Calculated properties

| crystal | space group | theory | remark | net magnetic moment [μB per formula unit] |
|---|---|---|---|---|
| YCd2 | P6/mmm, No. 191 | r²SCAN | the magnetic order is undecided | 0.22 |